DFT results

compound  symmetry  case  method  remark  result
TmVO4  I41/a  -  r2SCAN  4f levels left out  bandgap pressure coefficient αP 4.0 meV/GPa; calculated slope of Eg versus the natural logarithm of volume -0.67 eV; calculated volume deformation potential of the minimum direct band gap -0.67 eV; inverse volume compressibility 167 GPa
La3LuSc2O9  P3m1  -3% biaxial strain in the (0001) plane, other dimensions held  r2SCAN  -  total energy per atom referenced to zero strain 32.83 meV atom⁻¹; average in-plane stress (tensile positive) -12.77 GPa
Ag1 Cu1 Mg1 S4 Si1  Pc, #7  -  r2SCAN  -  clamped-ion dielectric permittivity ε(∞) 5.64; frequency of the lowest-lying optic mode at the zone centre 43 cm^-1; highest zone-centre vibrational frequency including the LO shift 547 cm^-1; average polar-mode frequency ⟨ω⟩ 270 cm^-1
Ba1 P2 Sc2  I4/mmm, #139  -  r2SCAN+rVV10  -  calculated electronic band gap 0.00 eV
Ag2 Ge1 O3  Cmc2_1, #36  p-type carriers  r2SCAN+SOC  The undoped crystal's own electrons and holes change the coefficient by 10 μV/K or more up to 10¹⁸ per cm³ at 300 K, up to 10²⁰ at 600 K and up to 10²⁰ at 900 K, and the second set's often at heavier doping and lower temperature too. Those values, of which some even have their sign reversed, hang on the gap, and on giving electrons and holes the same relaxation time. r2SCAN usually makes a gap too narrow. HSE06 gives these bands a gap of 1.18 eV  thermopower at 600 K for a doping level of 1e+18 cm⁻³ -182 μV K⁻¹; thermopower at 600 K for a doping level of 1e+19 cm⁻³ -98 μV K⁻¹; thermopower at 600 K for a doping level of 1e+20 cm⁻³ 306 μV K⁻¹; thermopower at 600 K for a doping level of 1e+21 cm⁻³ 182 μV K⁻¹
Ag2 Cu2 S4 Ti1  I-42m, #121  p-type carriers  HSE06+SOC  -  thermopower at 600 K for a doping level of 1e+18 cm⁻³ 714 μV K⁻¹; thermopower at 600 K for a doping level of 1e+19 cm⁻³ 516 μV K⁻¹; thermopower at 600 K for a doping level of 1e+20 cm⁻³ 321 μV K⁻¹; thermopower at 600 K for a doping level of 1e+21 cm⁻³ 147 μV K⁻¹
Pb2P2O7  P-1  -  r2SCAN  -  enthalpy of formation -2.14 eV atom⁻¹
K2Pd3As  R-3m  -  r2SCAN  -  4p-projected electron count per As site in the occupied bands 3.9; arsenic 4p band centre (filled states only, Fermi level at zero) -3.17 eV
B1 Ge1 Hf3  Cmcm, #63  -  r2SCAN  -  atomic volume 17.5 Å³/atom
interface between MgPd and GaSb(100)  -  -  r2SCAN with HSE06 band edges  this method failed its lab check  n-SBH 0.27 eV; p-SBH 0.26 eV
LiAgSO4  I-4  -  PBEsol+D3  -  lowest zone-centre optic mode frequency (negative when imaginary) 59.00 cm^-1
Cd5 S4 Se1  R3m, #160  V_Se defect  r2SCAN+rVV10 with HSE06 band edges  further charges may be stable  ZPL energy for hole capture by the +1 charge state 1.08 eV; Franck–Condon relaxation energy on hole trapping by the +1 charge state 1.24 eV; ⟨ħω⟩ (h⁺ capture, initial q = +1) 9 meV; HR factor S, lower limit (h⁺ capture, charge state +1) 130.9; classical barrier for nonradiative hole capture in charge state +1 0.00 eV